r²SCAN predicts that cubic K₁₀SrSn₁₂ [I-43m, #217] has a mean Bader charge on potassium atoms of 0.75 e, a mean Bader charge on strontium atoms of 1.31 e and a mean Bader charge on tin atoms of -0.74 e.
r²SCAN gives tetragonal MgPd₃Al₂ [P4/mmm, #123] a mean Bader charge on magnesium atoms of 1.58 e, a mean Bader charge on palladium atoms of -1.77 e and a mean Bader charge on aluminum atoms of 1.86 e.
r2SCAN+U gives V3Mo(PO4)6 [P1] a mean Bader charge on vanadium atoms of 2.46 e, a mean Bader charge on molybdenum atoms of 2.58 e, a mean Bader charge on phosphorus atoms of 3.91 e and a mean Bader charge on oxygen atoms of -1.39 e.
r²SCAN gives orthorhombic Ca₂Zn₃Ga₅ [Ibam, #72] a mean Bader charge on calcium atoms of 1.39 e, a mean Bader charge on zinc atoms of -0.30 e and a mean Bader charge on gallium atoms of -0.37 e.
r²SCAN predicts that rhombohedral ZrTiZn₁₇ [R3m, #160] has a mean Bader charge on zirconium atoms of 1.45 e, a mean Bader charge on titanium atoms of 1.26 e and a mean Bader charge on zinc atoms of -0.16 e.
r²SCAN gives Y2VB6 [P6/mmm] a mean Bader charge on yttrium atoms of 1.62 e, a mean Bader charge on vanadium atoms of 1.19 e and a mean Bader charge on boron atoms of -0.74 e.
r²SCAN predicts that hexagonal Y₂Ni₁₇ [P6₃/mmc, #194] has a mean Bader charge on yttrium atoms of 1.76 e and a mean Bader charge on nickel atoms of -0.21 e.
r²SCAN gives AgMnTaS4 [Imma] a mean Bader charge on silver atoms of 0.50 e, a mean Bader charge on manganese atoms of 1.31 e, a mean Bader charge on tantalum atoms of 2.18 e and a mean Bader charge on sulfur atoms of -1.00 e.
r²SCAN predicts that LaPd2InGa2 [P-3m1] has a mean Bader charge on lanthanum atoms of 1.54 e, a mean Bader charge on palladium atoms of -0.88 e, a mean Bader charge on indium atoms of 0.47 e and a mean Bader charge on gallium atoms of -0.13 e.
r²SCAN predicts that orthorhombic TiNb₂Si₆ [C222, #21] has a mean Bader charge on titanium atoms of 1.28 e, a mean Bader charge on niobium atoms of 0.88 e and a mean Bader charge on silicon atoms of -0.51 e.
r²SCAN predicts that monoclinic Pt₃Sn₂Ge₂ [C2/m, #12] has a mean Bader charge on platinum atoms of -0.87 e, a mean Bader charge on tin atoms of 0.72 e and a mean Bader charge on germanium atoms of 0.59 e.
r²SCAN predicts that monoclinic CuFeSe₄ [P2₁/c, #14] has a mean Bader charge on copper atoms of 0.53 e, a mean Bader charge on iron atoms of 0.96 e and a mean Bader charge on selenium atoms of -0.37 e.
r²SCAN gives Rb(HF)(H2PO4) [Pna21] a mean Bader charge on rubidium atoms of 0.92 e, a mean Bader charge on hydrogen atoms of 0.69 e, a mean Bader charge on phosphorus atoms of 3.88 e, a mean Bader charge on oxygen atoms of -1.52 e and a mean Bader charge on fluorine atoms of -0.81 e.
r²SCAN predicts that hexagonal URu₆P₄ [P-6m2, #187] has a mean Bader charge on uranium atoms of 1.68 e, a mean Bader charge on ruthenium atoms of -0.04 e and a mean Bader charge on phosphorus atoms of -0.37 e.
r2SCAN+rVV10 gives tetragonal RbAg₂Cd₂Cl₇ [I4/mmm, #139] a mean Bader charge on rubidium atoms of 0.90 e, a mean Bader charge on silver atoms of 0.61 e, a mean Bader charge on cadmium atoms of 1.24 e and a mean Bader charge on chlorine atoms of -0.66 e.
r²SCAN predicts that hexagonal GdCuPb [P6₃mc, #186] has a mean Bader charge on gadolinium atoms of 1.48 e, a mean Bader charge on copper atoms of -0.50 e and a mean Bader charge on lead atoms of -0.98 e.